DFT results

hexagonal CaRu₆P₄ (P6̄m2, hexagonal) by r2SCAN -> Ca 3d PDOS at EF (states/eV/Ca atom) 0.16, Ru 4d PDOS at EF (states/eV/Ru atom) 0.55, P 3p PDOS at EF (states/eV/P atom) 0.11
monoclinic HfTi₅C₃ (010) (C2/m, monoclinic) by r2SCAN -> vacuum work function 3.5 eV
orthorhombic Y₂Zn₃ (Immm, orthorhombic) by r2SCAN -> occupation n_4d per Y atom 2.5, yttrium 4d band centre (filled states only, Fermi level at zero) -1.57 eV, occupation n_3d per Zn atom 9.9, zinc 3d band centre (filled states only, Fermi level at zero) -7.29 eV
tetragonal Sr₂Ir₂InSi (P4mm, tetragonal) by r2SCAN -> wavelength of the reflectance dip 410 nm, reflectance at the dip minimum 37 %
MnFe2In3O9 (Cmcm) by r²SCAN+U -> density 6.16 g cm⁻³, formation energy ΔEcp relative to the most competing phases 3 meV/atom
RuPtCuAl (Pmmm) by SCAN (remark: doubtful: it includes the strain energy of another functional's geometry) -> formation energy per atom -0.5 eV atom⁻¹
cubic Sr₁₁Ga₄Sn₃ (Fm3̄m, cubic), Sn-119 Mossbauer data by r2SCAN -> Sn isomer shift relative to CaSnO₃ or SnO₂ 1.87 mm/s, quadrupole splitting ΔEQ of Sn -0.56 mm/s, EFG Vzz (Sn) 6.70 ×10²¹ V/m², electric field gradient asymmetry η at the tin nucleus 0.00
Ga2GeSe (I-42d), (211) surface by r2SCAN -> surface energy 0.7 J/m2